Calculations on HfNi12Al3 [P4/mmm] with r²SCAN yield a ρλ product along the least favorable axis of 34.8 ×10⁻¹⁶ Ω m² and a spin polarization of the current of 12 %.
With r²SCAN, we obtain for rhombohedral Ca2IrZn3 [R-3m] a ρλ product along the least favorable axis of 14.4 ×10⁻¹⁶ Ω m².